Y2LuAlS6 (space group R3, no. 146) by MACE-MPA-0 (machine-learned potential) → conventional cell volume (hexagonal axes, 30 atoms) 677.3 Å³
Sc2Ti2B5C (space group P-3m1, no. 164) by r²SCAN → unit-cell volume (Z = 2) 206.8 Å³
IrCoCuAl3 (space group P4mm, no. 99) by r²SCAN → unit cell volume 75.63 Å³, number of formula units Z 1
Cd2C3 (space group C2/m, no. 12) by PET-OMat-S (machine-learned potential) (remark: doubtful) → unit cell volume (Z = 2) 156.0 Å³, volume per atom 15.60 Å³
Pd7Sc2Nb12Mo8Se8S32 (space group R3m, no. 160) by r²SCAN → conventional cell volume (hexagonal axes, 207 atoms) 3877 Å³
BaMgAu2Ga2 (space group P-3m1, no. 164) by r²SCAN → cell volume V (6 atoms) 137.4 Å³
BaSrIrO4 (space group I4mm, no. 107) by GGA-PBEsol → unit cell volume (14 atoms) 200.6 Å³
Pb3SeTe2 (space group P-3m1, no. 164) by r²SCAN → unit-cell volume (6 atoms) 198.0 Å³, volume per atom 32.99 Å³